Computed values

crystal & space group & method & bare intraband plasma frequency ħω_p [eV] & lowest bulk plasmon energy [eV] & solar energy absorption of an opaque layer [%] & VLT (10 nm film) [%] & width of the hyperbolic region [eV] & interband ε2 averaged over 800–2500 nm \\
\hline
ZnFe9Si2 & #139 & r²SCAN & 5.31 & 18.54 & 39 & 21 & 0.00 & 28 \\